Simulation summary

the tin telluride Sn₂Te₃ in R-3m, #166 (spin-orbit: if heavy) was studied in Eliashberg theory (on r2SCAN's linear response, with PBEsol's spin-orbit correction) (remark: relaxed again to a c axis 6% longer than its try's), where its superconducting temperature by isotropic Eliashberg theory equals 2.8 K, its superconducting temperature by anisotropic Eliashberg theory in r2SCAN, with any correction for spin-orbit coupling equals 3.0 K, its electron-phonon coupling λ equals 0.83 and its Sommerfeld coefficient γ in r2SCAN, with any correction for spin-orbit coupling equals 11.40 mJ/(mol K²).